Calculated properties

orthorhombic HgZn3Te4 in Pmn21, No. 31, H_{i}; HSE06 hybrid DFT; ε(+/-) − E_v: 0.96 eV; E_c − ε(+/-): 0.69 eV
α-quartz GeO2 in P3121, No. 152, (Al_{Ge}–Al_{Ge}) defect complex; PBE0; ε(-/2-) − E_v: 3.48 eV
α-Bi2Te3, N_{Te}, Wyck. 6c, x/a = 0, y/b = 0, z/c = 0.21; r2SCAN+rVV10 with HSE06 band edges; ε(0/-) − E_v: 0.00 eV; E_c − ε(0/-): 0.85 eV
monoclinic La2O2(SO4) in C2/c, No. 15, O_{i}; r2SCAN with HSE06 band edges; ε(-/2-) − E_v: 3.33 eV; E_c − ε(-/2-): 3.46 eV
melt-quenched amorphous O45.45Hf18.18Si18.18N18.18, Ag_{i}, site-averaged; HSE06 hybrid DFT (remark: this method failed its lab check in oxides; a learned potential made the glass); ε(+/0) − E_v: 3.37 eV; E_c − ε(+/0): 1.02 eV; ε(0/-) − E_v: 3.36 eV; E_c − ε(0/-): 1.02 eV; ε(+/-) − E_v: 3.36 eV; E_c − ε(+/-): 1.02 eV
BaCu6Ge2S8 in Pbcm, Gd on Cu's site, site 8e at 0.44 0.59 0.55; HSE06 hybrid DFT (remark: 4f levels left out); ε(2+/0) − E_v: 1.09 eV; E_c − ε(2+/0): 1.00 eV; ε(0/2-) − E_v: 1.71 eV; E_c − ε(0/2-): 0.38 eV
YPS4 in I41/acd, Cr on Y's site, site 8a at 0 0.25 0.38; r2SCAN with HSE06 band edges (remark: further charges may be stable); ε(-/2-) − E_v: 3.12 eV; E_c − ε(-/2-): 0.08 eV; ε(2-/3-) − E_v: 3.12 eV; E_c − ε(2-/3-): 0.08 eV
rhombohedral BiSbTe3 in R3m, No. 160, Sn_{Bi}; DD-RSH-CAM; ε(0/-) − E_v: 0.00 eV; E_c − ε(0/-): 0.50 eV
yavapaiite-type BaGe(PO4)2 in C2/m, No. 12, H_{i}; DD-RSH-CAM; ε(+/-) − E_v: 6.47 eV; E_c − ε(+/-): 2.62 eV
polar orthorhombic ZrO2, Ni_{Zr}; r2SCAN with HSE06 band edges (remark: further charges may be stable); ε(2+/+) − E_v: 1.07 eV; E_c − ε(2+/+): 4.43 eV; ε(+/0) − E_v: 1.07 eV; E_c − ε(+/0): 4.43 eV; ε(0/-) − E_v: 1.44 eV; E_c − ε(0/-): 4.05 eV
rock-salt SrS in Fm-3m, Li on Sr's site; r2SCAN+rVV10 with HSE06 band edges; ε(0/-) − E_v: 0.63 eV; E_c − ε(0/-): 2.81 eV
monoclinic Cd(HF)(AsF6)2 in P21/c, No. 14, V_{H}; r2SCAN with HSE06 band edges; ε(+/0) − E_v: 0.05 eV; E_c − ε(+/0): 6.94 eV; ε(0/-) − E_v: 3.40 eV; E_c − ε(0/-): 3.59 eV
tetragonal Mg2SnSiAs4 in I-4, No. 82, vanadium substituting for Sn; HSE06 hybrid DFT; ε(0/-) − E_v: 0.59 eV; E_c − ε(0/-): 1.30 eV
KErO2 in R-3m, Co on Er's site; DD-RSH-CAM (remark: further charges may be stable; 4f levels left out); ε(-/2-) − E_v: 7.31 eV; E_c − ε(-/2-): 0.03 eV
MgGeN2 in I-42d, C on N's site; HSE06 hybrid DFT; ε(3+/+) − E_v: 0.50 eV; E_c − ε(3+/+): 3.46 eV; ε(+/0) − E_v: 0.51 eV; E_c − ε(+/0): 3.45 eV; ε(0/-) − E_v: 2.01 eV; E_c − ε(0/-): 1.95 eV
InGaZnO4 in P2/m, Si on Ga's site next to interstitial F, an ordered alloy; HSE06 hybrid DFT (remark: Si_Ga–F_i(0) can rearrange into a lower defect; Si_Ga–F_i can rearrange into a lower defect); ε(+/0) − E_v: 0.56 eV; E_c − ε(+/0): 2.43 eV
orthorhombic Er2HfS5 in Pnma, No. 62, S_{i}; r2SCAN with HSE06 band edges (remark: further charges may be stable; 4f levels left out); ε(2+/0) − E_v: 0.57 eV; E_c − ε(2+/0): 1.50 eV; ε(0/2-) − E_v: 1.93 eV; E_c − ε(0/2-): 0.15 eV
2H-WSe2 in P63/mmc, No. 194, (Cl_{Se}–V_{W}) defect complex; HSE06 hybrid DFT (remark: Cl_Se–v_W(-3) may not be converged; at or just beyond a band edge in HSE06); ε(2-/3-) − E_v: 1.50 eV; E_c − ε(2-/3-): -0.05 eV
bixbyite In2O3, (Si_{In}–O_{i}) defect complex; PBE0; ε(3+/2+) − E_v: 0.72 eV; ε(2+/+) − E_v: 1.03 eV; ε(+/-) − E_v: 2.61 eV
monoclinic GaPoBr in P21/c, No. 14, Mg_{Ga}; HSE06 hybrid DFT (remark: further charges may be stable); ε(0/-) − E_v: 0.64 eV; E_c − ε(0/-): 1.55 eV
orthorhombic MgSn2O3 in Pnma, No. 62, Ce_{Sn}, Wyck. 4c, x/a = 0.36, y/b = 0.25, z/c = 0.83; r2SCAN with HSE06 band edges; ε(+/-) − E_v: 1.45 eV; E_c − ε(+/-): 0.17 eV
cubic Li3TlTiS4 in P-43m, No. 215, Al_{Ti}; HSE06 hybrid DFT; ε(+/-) − E_v: 1.09 eV; E_c − ε(+/-): 2.52 eV
HgCd3Se4 in P-43m, Hg vacancy; HSE06 hybrid DFT (remark: further charges may be stable); ε(2+/0) − E_v: 0.48 eV; E_c − ε(2+/0): 0.58 eV; ε(0/2-) − E_v: 0.55 eV; E_c − ε(0/2-): 0.52 eV
hexagonal La3CuSiSe7 in P63, No. 173, V_{Se}, Wyck. 6c, x/a = 0.11, y/b = 0.58, z/c = 0.73; r2SCAN+rVV10 with HSE06 band edges (remark: further charges may be stable); ε(2+/0) − E_v: 0.80 eV; E_c − ε(2+/0): 1.48 eV